Computed values

With DFT-LDA, we obtain for the yttrium nickel silicide YNi₄Si (Cmmm) (at the lattice parameters of YNi₄Al) a density of states within about 0.2 eV of the Fermi level of 0.626 states/eV per atom.
With DFT (PBEsol), we obtain for ScIrRh₂ intermetallic (P4/mmm) a density of states within about 0.2 eV of the Fermi level of 0.949 states/eV per atom and a mean Fermi velocity of 4.051 10⁵ m/s.